Formula; Space group; Method; Remark; Result
monoclinic CoLa2O6Pt; #14; PET-OMat-S (machine-learned potential); -; "volume of the unit cell 257.7 Å³; number of atoms in the cell 20"
tetragonal Ge2Ti3Zr; #107; HSE06; -; "unit-cell volume 204.7 Å³; number of formula units Z 2"
tetragonal MgSbSr; #139; PET-MAD-S 1.6 (machine-learned potential); -; unit-cell volume (Z = 4) 353.6 Å³
rhombohedral Hg2Pb2Te7Zn3; #160; PET-OMat-S (machine-learned potential); -; "conventional cell volume (hexagonal axes, Z = 3) 1530 Å³; volume per atom 36.44 Å³"
trigonal Ca3Cu2P4Zn2; #164; r2SCAN; -; cell volume (Z = 1) 204.8 Å³
Ga2GeTe4; C2/m; r2SCAN; doubtful: this method may have relaxed the cell to another structure than the given one; "unit cell volume (14 atoms) 438.0 Å³; volume per atom 31.29 Å³"
zinc-blende GaN; #216; PET-OMAD-S (machine-learned potential); -; "conventional cell volume 91.07 Å³; number of formula units Z 4; volume per atom 11.38 Å³"
rhombohedral GeY2; #166; rev-vdW-DF2; -; "volume of the conventional unit cell (hexagonal axes) 268.6 Å³; number of atoms in the cell 9"